Task: estimate the DFT (r2SCAN) result for OsSc (Pm-3m, #221).
Answer: unit cell volume 32.92 Å³, number of formula units Z 1 and volume per atom 16.46 Å³